{"compound": "tetragonal SnAgPd₁₄", "space_group": "P4/mmm, No. 123", "method": "r2SCAN", "unscreened plasma frequency [eV]": 4.28, "Fermi velocity v_F (rms) [×10⁵ m/s]": 3.07, "product of resistivity and mean free path [×10⁻¹⁶ Ω m²]": 9.80, "lowest Drude plasma frequency [eV]": 3.86, "highest plasma frequency ω_p in any direction [eV]": 4.48, "product of resistivity and electron mean free path along the most favourable axis [×10⁻¹⁶ Ω m²]": 9.10}
{"compound": "monoclinic barium dioxide", "space_group": "C2/c, No. 15", "expt.": "BaO2 (I4/mmm): refractive index = 1.85 (at 589 nm, greatest principal value)", "method": "r2SCAN", "ion-clamped dielectric constant": 3.52, "ionic part of the relative permittivity": 12.2, "refractive index (RI)": 1.88, "refractive index anisotropy (Δn)": 0.048, "reflectivity below the band gap": 0.093, "α_e [Å³ per formula unit]": 5.42}
{"compound": "triclinic Zr₃ScN₅", "space_group": "P1̄, No. 2", "method": "r2SCAN+rVV10", "ρ_calc [g/cm³]": 5.50, "decomposition energy (negative if stable) [meV/atom]": 27, "cohesion energy [eV/atom]": 7.06}
{"compound": "Ti2Pt", "space_group": "I4/mmm", "method": "r2SCAN+SOC", "formation enthalpy [eV/atom]": -0.8}
{"compound": "alpha-mercury(II) iodide", "space_group": "P4₂/nmc, No. 137", "system": "free carriers (electrons)", "method": "HSE06 + SOC", "maximum PF/τ at 600 K with a Seebeck coefficient of at least 100 μV/K in magnitude [×10¹⁰ W/(m K² s)]": 4.9, "maximum PF/τ at 900 K with a Seebeck coefficient of at least 100 μV/K in magnitude [×10¹⁰ W/(m K² s)]": 9.4}
{"compound": "Al4SnSe7", "space_group": "Pc", "method": "r2SCAN+rVV10", "E_above_hull [meV/atom]": 0.0, "cohesion energy [eV/atom]": 4.03, "ρ_calc [g/cm³]": 4.08, "spin-orbit-corrected formation energy per atom [eV/atom]": -0.913}
{"compound": "hexagonal Ga₂InAg₂", "space_group": "P6₃/mmc, No. 194", "method": "r2SCAN", "maximum ρλ over the transport axes [×10⁻¹⁶ Ω m²]": 20.4}
{"compound": "rhombohedral ZnPbF₆", "space_group": "R3̄, No. 148", "system": "free carriers (electrons)", "method": "HSE06 + SOC", "S (600 K, doping 1e+18 cm⁻³) [uV/K]": -528, "S (600 K, doping 1e+19 cm⁻³) [uV/K]": -331, "S (600 K, doping 1e+20 cm⁻³) [uV/K]": -150, "S (600 K, doping 1e+21 cm⁻³) [uV/K]": -42}
{"compound": "orthorhombic ZrNp₃P₄", "space_group": "Cmmm, No. 65", "method": "r2SCAN", "E_F-referenced center of mass of the occupied P 3p partial DOS [eV]": -3.04}
{"compound": "Na4Tb3ScS8", "space_group": "R-3m", "method": "r2SCAN", "formation enthalpy [eV/atom]": -2.1}
{"compound": "non-crystalline Hf₀.₅₁Zr₀.₃₉Ti₀.₁O₂", "method": "r2SCAN", "remark": "a learned potential made the glass", "static relative permittivity": 22.770}
{"compound": "monoclinic InBiSeS₂", "space_group": "P2₁/m, No. 11", "method": "HSE06 + SOC", "intrinsic S(900 K) along the σ_max axis [uV/K]": -463}
{"compound": "rhombohedral Ge₃Si₄C₃", "space_group": "R3m, No. 160", "system": "under uniaxial strain of +4.5% in the [112̄0] direction", "method": "GFN1-xTB (tight binding)", "density of states within about 0.2 eV of the Fermi energy [states/eV per atom]": 0.079}
{"compound": "Ca2Ag3TaO6", "space_group": "C2/m", "method": "HSE06", "calculated smallest valence-to-conduction band separation at the same k-point [eV]": 3.26, "calculated band gap with SOC [eV]": 3.21, "calculated direct band gap with SOC [eV]": 3.24}
{"compound": "monoclinic W₂BaS₆", "space_group": "C2/m, No. 12", "method": "PBEsol", "lowest optical-branch frequency at the BZ center (negative for an imaginary mode) [1/cm]": 19.05}
{"compound": "FeCo4In5", "space_group": "P4/mmm", "method": "PET-OMat-S (machine-learned potential)", "lowest optical-branch frequency at the BZ center (negative for an imaginary mode) [1/cm]": 52.51}
{"compound": "EuMg5Bi2Sb2", "space_group": "P-3m1", "method": "r2SCAN+rVV10", "magnetization M [μ_B/atom]": 0.7}
{"compound": "tetragonal ordered Sr₀.₅Ca₀.₅HfN₂", "space_group": "P4mm, No. 99", "method": "r2SCAN+D3(BJ)-ATM", "remark": "without LO-TO splitting", "highest phonon wavenumber at q = 0 (without LO–TO splitting) [1/cm]": 761}
{"compound": "P2₁ HfZrO₄(102̄) [ferroelectric hafnia (210)]/Pnna BiNbO₄(010) heterojunction", "method": "r2SCAN+rVV10 with HSE06 band edges", "VBO (film − the substrate) [eV]": -0.388, "CBO (film − the substrate) [eV]": 1.19}
{"compound": "Cu2TiSe3", "space_group": "C2/m", "method": "r2SCAN", "elastic constant C11 [GPa]": 116, "elastic constant C12 [GPa]": 37.9, "elastic constant C13 [GPa]": 28.7, "elastic constant C22 [GPa]": 115, "elastic constant C23 [GPa]": 40.2, "elastic constant C33 [GPa]": 86.5}
{"compound": "non-crystalline In₀.₅Sn₀.₂₈Al₀.₁₆Zn₀.₀₆O₁.₆₁", "method": "r2SCAN+rVV10", "remark": "a learned potential made the glass", "high-frequency dielectric constant": 4.12, "static relative permittivity": 15.4}
{"compound": "orthorhombic Sc₃Se₄ (201)", "space_group": "Cmmm, No. 65", "system": "Sc₃Se₄-terminated, with Sc₃Se₄ beneath", "method": "r2SCAN", "surface energy γ [J/m^2]": 0.5}
{"compound": "orthorhombic Ta₈NiSe₈", "space_group": "Pnma, No. 62", "method": "HSE06", "maximum magnitude of the atomic-sphere moment μ(Ni) [μB]": 0.32, "maximum magnitude of the atomic-sphere moment μ(Ta) [μB]": 0.13}
{"compound": "monoclinic ordered LiAlTe₀.₅Se₁.₅", "space_group": "C2, No. 5", "method": "r2SCAN", "remark": "doubtful", "direction-averaged hole mass m_h (harmonic mean) [m0]": 0.618}